Calculated properties

Within r²SCAN, chalcopyrite copper gallium disulfide in I-42d is found to have a cell volume of 297.4 Å³, a number of formula units Z of 4 and a volume per atom of 18.59 Å³.
RbLiTeCl6 in P312 was studied in PBEsol+D3 (remark: doubtful: it relaxed to a cell whose proportions differ from the given one's by over 8%), where its unit cell volume equals 255.9 Å³ and its number of atoms in the cell equals 9.
Within GGA-PBE, ordered CdTe0.25S0.75 in P-43m is found to have a cell volume (8 atoms) of 228.6 Å³ and a volume per atom of 28.57 Å³.
Ca2IrSi in Amm2 was studied in r²SCAN, where its cell volume V (Z = 2) equals 193.1 Å³ and its volume per atom equals 24.13 Å³.
Within GGA-PBEsol, Ta2Co3Ga in P6_3/mmc is found to have a unit cell volume of 153.2 Å³, a number of formula units Z of 2 and a volume per atom of 12.77 Å³.
Within GGA-PBEsol, Li2ScO6Cl in R-3 is found to have a volume of the conventional unit cell (hexagonal axes, 30 atoms) of 271.8 Å³.
Within r²SCAN, ZrRuPtIn in I-4m2 is found to have a unit cell volume (Z = 2) of 138.0 Å³.
Within r²SCAN, CaCo2SiB in I4mm is found to have a unit-cell volume of 136.8 Å³ and a number of atoms in the cell of 10.